First-principles data

Sc₄Rh₂PdIn (R3̄m, No. 166) by r²SCAN -> Sc 3d electron count per atom (filled states) 1.8, band center ε_3d − E_F of occupied Sc states -2.31 eV, Rh 4d electron count per atom (filled states) 8.4, band center ε_4d − E_F of occupied Rh states -2.59 eV, Pd 4d electron count per atom (filled states) 9.3, band center ε_4d − E_F of occupied Pd states -3.86 eV
tin dichloride difluoride (SnCl₂F₂) (P1̄, No. 2) by r2SCAN+rVV10 -> Sn 5s electron count per atom (filled states) 0.8, band center ε_5s − E_VBM of occupied Sn states -7.81 eV, Sn 5p electron count per atom (filled states) 0.9, band center ε_5p − E_VBM of occupied Sn states -4.02 eV, Cl 3p electron count per atom (filled states) 5.3, band center ε_3p − E_VBM of occupied Cl states -1.16 eV
BiTiO₃Cl (C2/m, No. 12) by r2SCAN+rVV10 -> O 2p electron count per atom (filled states) 4.9, band center ε_2p − E_VBM of occupied O states -2.59 eV, Cl 3p electron count per atom (filled states) 5.5, band center ε_3p − E_VBM of occupied Cl states -1.75 eV
Ca2Sb2O5 (Pnma) by r²SCAN -> Sb 5s electron count per atom (filled states) 1.4, band center ε_5s − E_VBM of occupied Sb states -6.70 eV, Sb 5p electron count per atom (filled states) 1.7, band center ε_5p − E_VBM of occupied Sb states -3.95 eV, O 2p electron count per atom (filled states) 5.2, band center ε_2p − E_VBM of occupied O states -3.07 eV
K₂AtCl (R3̄m, No. 166) by r2SCAN+rVV10 -> K 3p electron count per atom (filled states) 6.0, band center ε_3p − E_VBM of occupied K states -12.86 eV, At 6p electron count per atom (filled states) 5.7, band center ε_6p − E_VBM of occupied At states -0.80 eV, Cl 3p electron count per atom (filled states) 5.8, band center ε_3p − E_VBM of occupied Cl states -2.34 eV
Ca3Ag2Au (P4/mmm) by r²SCAN -> Ag 4d electron count per atom (filled states) 9.9, band center ε_4d − E_F of occupied Ag states -5.06 eV, Au 5d electron count per atom (filled states) 9.8, band center ε_5d − E_F of occupied Au states -4.75 eV